DFT results

## Mn2FeGeN (I4/mcm), Si substitutional on Ge, 1-in-8 replacement
DFT-PBEsol results
substitution energy: -0.77 eV

## BaMgAg2In (I-4m2), Cs substitutional on Ba, 1-in-5 replacement
r2SCAN+SOC results
remark: doubtful: it includes the strain energy of another functional's geometry
substitution energy: 1.75 eV

## Zr4MoIn3 (P4/mmm), Hf substituting for Zr (13-fold site), 1 in 16
DFT-PBEsol results
substitution energy: 0.02 eV

## ordered Cd0.4Zn0.6Te (R3m), As substitutional on Te (site 4 of 5), 1-in-20 replacement
DFT (LDA) results
remark: doubtful: it includes the strain energy of another functional's geometry
substitution energy: 1.24 eV

## Ca2AlO4 (I4/mmm), Si substituting for Al, 1 in 5
DFT-r2SCAN results
remark: doubtful
substitution energy: -1.92 eV

## V8Rh (I4/mmm), Ti substituting for V (next to 8 V), 1 in 24
r2SCAN+rVV10 results
substitution energy: 0.36 eV

## ordered NbAs0.125P0.875 (Amm2), Bi substitutional on P (site 3 of 5), 1-in-14 replacement
MACE-MPA-0 (machine-learned potential) results
substitution energy: 3.40 eV

## YNiAl5 (P4/mmm), Sc substitutional on Y, 1-in-4 replacement
r2SCAN+SOC results
substitution energy: -0.11 eV

## MgCdHg3Te5 (Cm), As substitutional on Te (next to 3 Cd and 1 Hg), 1-in-15 replacement
PET-OMat-S (machine-learned potential) results
substitution energy: 1.13 eV

## ordered Ta0.5Nb0.5Mo (P4/mmm), Hf substitutional on Ta, 1-in-8 replacement
r2SCAN+SOC results
substitution energy: 0.48 eV

## Sc5Co2As (Fmmm), Ge substituting for As, 1 in 4
PET-OMAD-S (machine-learned potential) results
substitution energy: 0.84 eV

## SrNiCuZn (R3m), Li substitutional on Zn, 1-in-8 replacement
vdW-DF2 results
remark: doubtful: it includes the strain energy of another functional's geometry
substitution energy: 0.20 eV

## beta1-Cu3Al (Fm-3m), Ge substitutional on Al, 1-in-8 replacement
OFR2 results
remark: doubtful: it includes the strain energy of another functional's geometry
substitution energy: 0.95 eV

## CuZn2AlTe4 (I-42m), Pb substitutional on Al, 1-in-5 replacement
DFT-r2SCAN results
substitution energy: 1.54 eV

## Ag2ZnF5 (Cc), In substitutional on Zn, 1-in-4 replacement
GAM results
remark: doubtful: it includes the strain energy of another functional's geometry
substitution energy: -2.42 eV

## K3NaCu2As2 (Pm), Pb substitutional on Na, 1-in-4 replacement
DFT-PBEsol results
remark: doubtful
substitution energy: 1.10 eV